According to DFT (PBEsol), CsGaCdCl6 (P312) has an atomic volume of 31.2 Å³/atom. According to vdW-DF2, the rubidium indium selenide RbInSe (#63) (+2% uniaxial strain along [010]) has a lowest zone-center optical phonon frequency (negative if imaginary) of 24.57 1/cm. At the r²SCAN with HSE06 band edges level, a F_S center in zinc blende SZn shows a transition level (−1/+1) above Ev of 2.55 eV and a transition level (−1/+1) below Ec of 0.82 eV. At the r²SCAN+U level, Li2MgMn3O8 (P4332) shows a ⟨q_Bader⟩(Li) of 0.90 e, a ⟨q_Bader⟩(Mg) of 1.75 e, a ⟨q_Bader⟩(Mn) of 2.00 e and a ⟨q_Bader⟩(O) of -1.19 e. At the MS-PBEl level, ClHOSr (#186) (+1.5% biaxial strain in the (11-20) plane) shows a calculated direct gap Eg,dir of 5.647 eV. According to DFT (r2SCAN), the magnesium iridium arsenide MgIrAs (#62) has a CIE L* of 70, an a* (CIELAB colour) of 3, a CIELAB b* of -2 and a colour coordinate C* (CIELAB) of 3. According to DFT (r2SCAN), the (10-10) surface of TaFe2 (P63/mmc) (ending in Ta2Fe over 2 Fe) has an on-site magnetic moment μ of the outermost Fe atoms of 3.02 μ_B. According to DFT (r2SCAN), beta-GaN (+1.6% uniaxial strain along [110], other dimensions held) has a reciprocal of the direction-averaged inverse hole effective mass of 0.381 mₑ, an energy relative to the unstrained structure of 3.258 meV per atom and a uniaxial stress (tension positive) of 5.834 GPa. Measurements on unstrained GaN (wurtzite, P63mc) find a hole mass of 0.8 m_e. At the r²SCAN+rVV10 level, the potassium cerium yttrium sulfide K4CeY3S8 (#166) shows a depth of the opposite-spin VBM below the overall VBM of 2.03 eV and an opposite-spin CBM relative to the overall CBM of 0.04 eV. At the DFT (PBEsol) level, ordered Sr0.5Ca0.5MgHg2Al2 (#12) shows a calculated bandgap energy of 0.00 eV. According to DFT (r2SCAN), the (11-20) surface of MgHfO3 (R3c) has a surface ionization potential of 6.81 eV. At the HSE06+BSE level, As2NaO7Y (#5) (-1% uniaxial strain along [100]) shows a binding energy of the lowest Q = 0 exciton of 1.171 eV, an excitation energy of the lowest-lying bright excitonic state of 4.742 eV and a 589 nm refractive index with excitonic contributions included of 1.807.